Nb2W [I4/mmm] was studied in DFT (r2SCAN), where its elastic modulus c11 equals 321 GPa, its elastic modulus c12 equals 169 GPa, its elastic modulus c13 equals 154 GPa, its elastic modulus c33 equals 306 GPa, its elastic modulus c44 equals 30.0 GPa and its elastic modulus c66 equals 26.6 GPa.

Within r²SCAN+U, NaLiFeCl4 [Imma] is found to have an energy above the ground-state hull of 44 meV per atom and a crystallographic density D_x of 2.44 g/cc.

Within DFT (r2SCAN), Ca2AuZnSn2 [P-6m2] is found to have an unscreened intraband plasma energy of 3.85 eV, a lowest bare plasma energy over all polarisations of 3.69 eV, a lowest plasmon energy ħω_pl of 12.14 eV, a solar absorptance at zero transmittance of 44 %, a luminous transmittance of a 10 nm thick film of 20 % and a hyperbolic spectral bandwidth Δ(ħω) of 0.11 eV.

spinel MnSc2S4 was studied in DFT (r2SCAN), where its d_NN(Mn–S) equals 2.42 Å and its d_NN(Sc–S) equals 2.58 Å.

Within r²SCAN+U, FeAuF6 [R-3] is found to have a mean net atomic charge of Fe from Bader analysis of 2.15 e, a mean net atomic charge of Au from Bader analysis of 1.69 e and a mean net atomic charge of F from Bader analysis of -0.64 e.

Nb5VSb2 [P-4m2] was studied in DFT (r2SCAN), where its Nb 4d partial density of states at the Fermi level per eV per Nb atom equals 0.39, its V 3d partial density of states at the Fermi level per eV per V atom equals 0.80, its Sb 5s partial density of states at the Fermi level per eV per Sb atom equals 0.005 and its Sb 5p partial density of states at the Fermi level per eV per Sb atom equals 0.026.

Within hybrid DFT (HSE06), As on Ge's site next to P on Ge's site in diamond-cubic Ge [Fd-3m] is found to have a binding energy of the complex for p-type limit, E_F = E_v (isolated defects minus complex) of -0.61 eV, a binding energy of the complex for E_F = E_v + E_g/2 (isolated defects minus complex) of -0.46 eV, a binding energy of the complex for n-type limit, E_F = E_c (isolated defects minus complex) of 0.29 eV and a binding energy of the complex for neutral defects (isolated defects minus complex) of 0.29 eV.

Within r²SCAN+rVV10, MgGa2Te4 [I-42m] (T = 600 K) is found to have a 50% thermal conductivity accumulation frequency at 100 nm grain size of 43 1/cm and a 90% thermal conductivity accumulation frequency at 100 nm grain size of 80 1/cm.

Within DFT (r2SCAN), Ca5Y [P4/mmm] is found to have an EFG tensor eigenvalue V_zz for Y of 3.67 ×10²¹ V/m² and an yttrium electric field gradient (EFG) asymmetry parameter of 0.11.

ScNiAs [F-43m] was studied in DFT (r2SCAN), where its electron Fröhlich coupling constant equals 0.259, its electron-polaron binding energy E_b equals 8.9 meV, its hole polaron coupling constant (Froehlich alpha) equals 0.147, its E_b (hole polaron) equals 5.1 meV, its h⁺ polaron eff. mass equals 0.40 m0 and its average LO phonon energy equals 34 meV.

Ca2CoPtO6 [P-1] was studied in r²SCAN+U, where its formation energy per atom equals -1.85 eV/atom.

Si3C [C2/m] was studied in hybrid DFT (HSE06) (remark: without LO-TO splitting), where its maximum zone-center phonon frequency (no LO-TO splitting) equals 701 1/cm.